DFT results

formula  space group  functional  remark  B/G  P-wave velocity VP [km s⁻¹]  transverse acoustic velocity [km s⁻¹]  Debye velocity [km s⁻¹]  TD [K]  minimum lattice thermal conductivity [W/mK]
Mg2AgAu3 intermetallic  P4/mmm  DFT-r2SCAN  metallic, and in good metals electrons carry most of the heat  4.07  3.38  1.45  1.64  188  0.52